First-principles data

monoclinic CaHPO₄ (dibasic calcium phosphate) in P2₁; DFT (PBEsol); cell volume V (Z = 2) 150.2 Å³; volume per atom 10.73 Å³
rhombohedral Na₃YBr₆ (sodium yttrium bromide) in R3̄; r2SCAN+rVV10; cell volume V (hexagonal axes, Z = 3) 908.1 Å³
monoclinic TaSi in C2/m; r2SCAN meta-GGA; cell volume V (24 atoms) 372.7 Å³
orthorhombic Cr₂MoCo₅ in Cmmm; AM05; cell volume V 172.4 Å³; number of atoms in the cell 16; volume per atom 10.77 Å³
cubic BaCoIn₃ in Pm3̄m; AM05; cell volume V (5 atoms) 124.1 Å³
orthorhombic NaMgCl₃ in Pnma; r2SCAN meta-GGA; cell volume V 428.4 Å³; number of formula units Z 4
SrBi2S4 in R-3m; r2SCAN+D3(BJ); cell volume V (hexagonal axes) 555.5 Å³; number of atoms in the cell 21
hexagonal InGaS₂ in P6̄m2; PET-OMat-S+D3(BJ) (machine-learned potential); cell volume V (8 atoms) 190.7 Å³
tetragonal NbBeH₇ in I4/mmm; r2SCAN meta-GGA; cell volume V 352.8 Å³; number of formula units Z 4; volume per atom 9.800 Å³
V3InN in Pm-3m; DFT (PBEsol); cell volume V 63.22 Å³; number of atoms in the cell 5
orthorhombic Ca₂AsN₃ in Cmc2₁; PET-OMat-S (machine-learned potential); cell volume V (Z = 4) 371.5 Å³
rhombohedral PbO₂ (lead(IV) oxide) in R3̄m; r2SCAN meta-GGA; cell volume V (hexagonal axes, Z = 3) 122.1 Å³
Ga4AlN2P3 in R3m; DFT (PBEsol); cell volume V (hexagonal axes, Z = 3) 493.5 Å³; volume per atom 16.45 Å³
Rh (metallic rhodium); AM05; cell volume V (4 atoms) 53.90 Å³
tetragonal Ti₃Au in P4/mmm; PET-OMAD-S (machine-learned potential); cell volume V (4 atoms) 65.86 Å³
triclinic Cu₅AlO₃S in P1; r2SCAN+rVV10; cell volume V 964.8 Å³; number of formula units Z 8; volume per atom 12.06 Å³
Zn3Cd in R-3m; PET-OMat-S (machine-learned potential); cell volume V (hexagonal axes) 208.3 Å³; number of atoms in the cell 12; volume per atom 17.35 Å³
triclinic P₂TeO₇ in P1; r2SCAN meta-GGA; cell volume V 135.5 Å³; number of atoms in the cell 10
orthorhombic Sn₃S in Pmm2; r2SCAN+rVV10; cell volume V (Z = 1) 106.3 Å³
TaNbWAg3 in Pm; r2SCAN meta-GGA; cell volume V 101.5 Å³; number of atoms in the cell 6
NiPt17S36 in P2/m; r2SCAN+rVV10; cell volume V (54 atoms) 1004 Å³
orthorhombic In₅P₃Sb₂ in Imm2; GAM; cell volume V 613.7 Å³; number of formula units Z 2
orthorhombic Ba₂La₂Co₄O₁₁ in Pmmm; r2SCAN meta-GGA; cell volume V (19 atoms) 240.9 Å³
Ga3InP3Sb in Pmm2; r2SCAN meta-GGA; cell volume V (8 atoms) 188.2 Å³